{"compound": "Y2Rh3Sb", "space_group": "No. 194", "method": "r²SCAN", "Sb 5p electron count per atom (filled states)": 3.3, "occupied Sb 5p band center relative to the Fermi level [eV]": -4.25}
{"compound": "C2H10K4N2OPbSe4", "space_group": "P-1", "method": "r2SCAN+rVV10", "main component Vzz of the EFG tensor at Pb [×10²¹ V/m²]": -4.63, "Pb quadrupolar asymmetry parameter ηQ": 0.57, "main component Vzz of the EFG tensor at O [×10²¹ V/m²]": -12.5, "O quadrupolar asymmetry parameter ηQ": 0.87, "magnitude of CQ(O) [MHz]": 7.75, "highest O NQR frequency [MHz]": 2.09}